Q: What does r²SCAN+rVV10 give for Hg<sub>7</sub>Si<sub>16</sub>O<sub>32</sub>Cl<sub>14</sub> in #2?
A: The cell volume is 1276 Å³ and the number of atoms in the cell is 69.

Q: What does r²SCAN give for CaY<sub>2</sub>ZrO<sub>6</sub> in #146?
A: The cell volume (hexagonal axes, 30 atoms) is 420.3 Å³ and the volume per atom is 14.01 Å³.

Task: estimate the r²SCAN result for Fe<sub>7</sub>Pt<sub>6</sub> in #166.
Answer: cell volume (hexagonal axes) 527.7 Å³, number of formula units Z 3 and volume per atom 13.53 Å³

Q: What does r²SCAN give for Ag5Cu4 in Fmmm?
A: The cell volume (Z = 4) is 529.2 Å³.